Simulation summary

When NaSr₂PuTe₄ [P2/m] is calculated with r²SCAN+rVV10, the energy above hull (E_hull) is 34 meV atom⁻¹, the atomisation energy per atom is 4.01 eV/atom, the density is 5.73 g/cm3 and the formation energy with SOC is -1.652 eV/atom.
When Nb incorporated on the Te sublattice (NbTe) in PdTe₂O₅ [C2/c] (1 in 8) is calculated with SevenNet-0 (machine-learned potential), the substitutional energy is -4.36 eV.